DFT results

Ce3PuRb4S8 (R-3m, no. 166) by r2SCAN+rVV10 => me* (∥ ab) 14 m₀
VP2O7 (C2/c) by r2SCAN+U => conduction-band effective mass along b 2.6 m₀